Calculated properties

Ba2WO5 (Pnma)
functional: HSE06
unit cell volume (Z = 4): 491.5 Å³
volume per atom: 15.36 Å³

CaIn2PbI6 (R3)
functional: HSE06
volume of the conventional unit cell (hexagonal axes): 1372 Å³
number of formula units Z: 3
volume per atom: 45.72 Å³

NpU2K2S6 (C2/m)
functional: r2SCAN+rVV10
unit-cell volume: 638.2 Å³
number of atoms in the cell: 22

Al3Co2Mo (P4/mmm)
functional: SCAN
volume of the unit cell: 74.37 Å³
number of atoms in the cell: 6

Sn2UTl3Se6 (C2/m)
functional: r2SCAN+rVV10
volume of the conventional unit cell: 703.0 Å³
number of formula units Z: 2

AgYCaSrSe4 (P2/m)
functional: r2SCAN
cell volume V: 210.6 Å³
number of atoms in the cell: 8
volume per atom: 26.33 Å³

Ta8In (I4/mmm)
functional: MS-B86bl
cell volume: 327.3 Å³
number of atoms in the cell: 18
volume per atom: 18.18 Å³

SnCdTlKTe4 (I222)
functional: PET-OMat-S (machine-learned potential)
volume of the unit cell (Z = 2): 567.9 Å³

NbTa2W5 (Pm)
functional: HSE06
volume of the unit cell (8 atoms): 131.5 Å³
volume per atom: 16.44 Å³

CsHF2 (C2/m)
functional: WC
unit cell volume: 180.1 Å³
number of formula units Z: 2
volume per atom: 22.52 Å³

AgTaZr2 (Pmmm)
functional: r2SCAN
unit cell volume: 81.56 Å³
number of formula units Z: 1

CN (Pnnm)
functional: HSE06
unit cell volume (8 atoms): 48.51 Å³

L12 MnPt3 (Pm-3m)
functional: PBEsol
cell volume (Z = 1): 57.92 Å³

KClO3 phase II (R3m)
functional: r2SCAN
cell volume (hexagonal axes, 15 atoms): 243.0 Å³
volume per atom: 16.20 Å³

Al4CuPdLa2 (Amm2)
functional: PET-MAD-S 1.6 (machine-learned potential)
volume of the unit cell (Z = 2): 334.2 Å³

Au2MgCa (P4/mmm)
functional: HSE06
unit cell volume (4 atoms): 84.04 Å³

PbSnSSe (R3m)
functional: PBEsol
unit-cell volume (hexagonal axes): 310.6 Å³
number of formula units Z: 3

Ga2Mg (P6/mmm)
functional: r2SCAN
cell volume V: 54.15 Å³
number of formula units Z: 1

Al8Cu4Sm (I4/mmm)
functional: r2SCAN
volume of the unit cell: 392.6 Å³
number of formula units Z: 2

ScNbTe4 (P-3m1)
functional: r2SCAN+rVV10
volume of the conventional unit cell (6 atoms): 168.8 Å³

CoFe3V2 (P63/mmc)
functional: MACE-MPA-0 (machine-learned potential)
unit cell volume (Z = 2): 143.5 Å³

GaPt2Si (P4/mmm)
functional: PBEsol
unit cell volume: 57.95 Å³
number of atoms in the cell: 4

NbCrN2 (Cm)
functional: TM
unit cell volume: 78.32 Å³
number of atoms in the cell: 8

AlLuIn2Se4S2 (P1)
functional: r2SCAN
volume of the conventional unit cell (Z = 1): 235.6 Å³
volume per atom: 23.56 Å³

SnGe8C (R3m)
functional: r2SCAN
cell volume V (hexagonal axes): 654.8 Å³
number of atoms in the cell: 30

YSr2KTe4 (Cmmm)
functional: r2SCANh
cell volume (16 atoms): 586.6 Å³

chalcopyrite CuAlSe2 (I-42d)
functional: LAK
cell volume V (16 atoms): 360.6 Å³

Hf2SiO6 (C2/c)
functional: r2SCAN
unit cell volume (Z = 4): 422.6 Å³

Al6Mg2Ce2C7 (R-3m)
functional: r2SCAN
cell volume V (hexagonal axes): 646.2 Å³
number of formula units Z: 3

ScSO4Cl (P4/nmm)
functional: r2SCAN+rVV10
unit cell volume: 211.3 Å³
number of formula units Z: 2

CoTi3 (Immm)
functional: HSE06
cell volume V: 117.6 Å³
number of atoms in the cell: 8
volume per atom: 14.70 Å³

LiCaGe (P63/mmc)
functional: PET-OMat-S (machine-learned potential)
conventional cell volume: 130.8 Å³
number of formula units Z: 2
volume per atom: 21.80 Å³